Simulation summary

At the r2SCAN+rVV10 level, Bi$_{2}$GaSn (space group #123) shows a nearest neighbours (Ga–Bi) of 3.38 Å and a nearest neighbours (Sn–Bi) of 3.38 Å. At the PET-OMAD-S (machine-learned potential) level, Se$_\text{i}^{×}$ in ordered TaWSe$_{3.5}$Te$_{0.5}$ (space group #6) (24-atom cell, from the pure elements) (remark: doubtful: it includes the strain energy of another functional's geometry) shows a defect formation energy of 2.44 eV. At the r2SCAN+SOC level, V$_\text{Te}^{×}$ (site 4 of 5) in BiGe$_{2}$InTe$_{5}$ (space group #156) (36-atom cell) shows a density of states within about 0.4 eV of the Fermi level of 0.273 states/eV per atom. According to DFT-r2SCAN, the (001) surface of Yb2Zn3Ge3 (space group C2/m) (ending in Yb over Zn) has a work function of 3.96 eV. According to DFT-r2SCAN, YCuSb2 (space group P4/nmm) has a mean linear thermal expansion at 300 K of 16.6 ppm/K, a mean Gruneisen parameter at 300 K of 2.05, a thermal pressure at 300 K of 3.6 MPa/K, a zero point swelling of 0.40 % of volume and a volume at 300 K of 23.24 Å³/atom. At the DFT-r2SCAN level, B$_{2}$Co$_{13}$Nd$_{3}$ (space group #191) shows an interband ε2 (0.5 eV) of 87, an interband ε2 (0.75 eV) of 68, an interband ε2 (1 eV) of 53, an interband ε2 (1.25 eV) of 36, an interband ε2 (1.5 eV) of 30 and an interband ε2 (2 eV) of 21. At the BEEF-vdW level, HfS$_{6}$VZr (space group #8) (spins ferromagnetic) shows a net moment of 0.11 μB per atom. At the r2SCAN+rVV10 level, Bi$_{2}$Cs$_{3}$ (space group #15) shows a highest mode slope of 6.1 cm-1/GPa, a highest mode Gruneisen parameter of 0.60, a least Gruneisen parameter of modes from 50 cm-1 of 0.6 and a bulk modulus of 12 GPa. According to r2SCAN+rVV10, Ge$_{2}$RhSe$_{2}$Te$_{2}$ (space group #12) has a nearest neighbours (Rh–Ge) of 2.45 Å, a nearest neighbours (Ge–Se) of 2.47 Å and a nearest neighbours (Rh–Te) of 2.63 Å. According to r2SCAN+rVV10, NpS$_{4}$Zr (space group #12) has a field gradient Vzz (Zr) of -3.16 ×10²¹ V/m², a field gradient's asymmetry (Zr) of 0.91, a quadrupole coupling size (Zr) of 13.5 MHz and a highest NQR line (Zr) of 3.61 MHz. According to r2SCAN+U, AlNiO$_{6}$Te (space group #102) has an electrons per atom (filled shells, Te 5p) of 1.3, a band centre from the valence band top (filled shells, Te 5p) of -6.05 eV, an electrons per atom (filled shells, O 2p) of 5.0 and a band centre from the valence band top (filled shells, O 2p) of -3.22 eV. According to DD-RSH-CAM, H$_\text{i}$ in Bi$_{2}$O$_{10}$Se$_{3}$ (space group #15) has a transition level above valence band (+1/-1) of 3.57 eV and a transition level below conduction band (+1/-1) of 2.71 eV. According to r2SCANh, InNb$_{8}$O$_{48}$Sb$_{7}$Ti$_{8}$ (space group #1) has a net moment of 0.00 μB per atom. According to r2SCAN+rVV10 with HSE06 band edges, S vacancy in Cu2MoS4 (space group P-42m) has an emission width at 300 K (electron capture at charge +1) of 0.28 eV. According to DFT-r2SCAN, As$_{2}$Rh$_{3}$Y (space group #59) has a density of 9.09 g/cm³, an energy above competing phases of 0 meV/atom, a cohesive energy of 5.30 eV/atom and a states at Fermi level of 0.68 per eV per atom. At the DFT-r2SCAN level, Co$_{3}$Ni$_{4}$Rh$_{2}$ (space group #12) shows a site moments (Rh) of 0.91 μB. At the PBEsol+DMFT at 600 K with a fixed double counting level, C$_{2}$Mn$_{5}$Mo (space group #65) (double counting: fixed, bands: pbesol, kelvin: 600) shows a magnetic ions' share of the states at the poorer edge of the gap by DMFT, taken as 0 if there is no gap or a wide band sets it of 0.00 %. At the r2SCAN+U level, Mn$_{5}$O$_{8}$Sn (space group #1) shows an electrons per atom (filled shells, O 2p) of 5.1 and a band centre from the valence band top (filled shells, O 2p) of -4.50 eV. At the HSE06 + SOC level, p-type carriers in RbSb$_{2}$Se$_{4}$ (space group #2) shows a highest power factor over relaxation time (300 K) of 6.5 ×10¹⁰ W/(m K² s), a highest power factor over relaxation time (600 K) of 15 ×10¹⁰ W/(m K² s) and a highest power factor over relaxation time (900 K) of 22 ×10¹⁰ W/(m K² s). According to r2SCAN+rVV10, AsCaSbSrZn (space group #36) has an energy above hull of 0.0 meV/atom, a cohesive energy of 3.45 eV/atom, a density of 4.83 g/cm³ and a formation energy with spin-orbit coupling of -1.106 eV/atom. According to DFT-PBEsol, MnFeSi4 (space group P4/mmm) has a volume of 12.4 Å³ per atom. According to PET-MAD-S 1.6 (machine-learned potential), AuCsTe$_{2}$Zn (space group #67) has an energy of formation of -0.72 eV per atom. At the r2SCAN+U+rVV10 level, CsTiBr4 (space group C2/c) shows a quadrupole coupling size (Ti) of 18.8 MHz and a highest NQR line (Ti) of 4.01 MHz. According to DFT-r2SCAN, AlBiCa$_{2}$O$_{6}$ (space group #146) has a lowest optical phonon at the zone centre (negative if imaginary) of 181.6 cm⁻¹, a mean electronic relative permittivity of 3.971, a long-wavelength refractive index (mean over directions) of 1.993 and a birefringence (extraordinary less ordinary index) of -0.150.